[SCAN+rVV10] Li3PO4 (I-42m, #121): E_form = -2.7 eV/atom [experiment: Li3PO4 (phase not stated): formation enthalpy = -2095.8 kJ/mol (298.15 K)]
[r2SCAN] Ba5LaPt4 (C2/m, #12): E_form = -0.8 eV/atom
[r2SCAN] TiVP (Pnma, #62): E_form = -1.2 eV/atom
[r2SCAN+rVV10] C12H15Cl3 (P-1, #2): E_form = -0.2 eV/atom
[r2SCAN+U] Li2PuTiF8 (I-4, #82): E_form = -3.7 eV/atom
[PBEsol] ordered HgSn0.5Ge0.5AsP (P-4, #81), 2 + 2 superlattice: E_form = 0.0 eV/atom
[PET-OMat-S+D3(BJ) (machine-learned potential)] ordered HgS0.5Se0.25Te0.25 (Amm2, #38): E_form = -0.1 eV/atom
[r2SCAN] Mg3OsO6 (Ia-3): E_form = -2.2 eV/atom
[PBEsol] NbCo3P2 (Pmmn, #59): E_form = -0.8 eV/atom
[r2SCAN+rVV10] Ca3MgBr8 (R-3m): E_form = -2.1 eV/atom
[SG4] InGa5BAs7 (R3m): E_form = -0.1 eV/atom
[rMS-RPBEl] Pt2NiCu2Al7 (Cm) (remark: doubtful: it includes the strain energy of another functional's geometry): E_form = -0.5 eV/atom